Compound  Space group  Theory  Remark  Result
lithium hexafluoroantimonate  R-3  SevenNet-l3i5 (machine-learned potential)  -  unit-cell volume (hexagonal axes, Z = 3) 389.2 Å³; volume per atom 16.21 Å³
La$_{4}$CuGa  P4/mmm  HSE03  doubtful: it relaxed to a cell whose proportions differ from the given one's by over 8%  unit-cell volume (Z = 1) 185.1 Å³; volume per atom 30.85 Å³
A15 Zr3Sn  Pm-3n  GGA-PBEsol  -  unit-cell volume 172.5 Å³; number of atoms in the cell 8
NiAgPb4  P4/mmm  r²SCAN+rVV10  -  unit-cell volume 152.0 Å³; number of formula units Z 1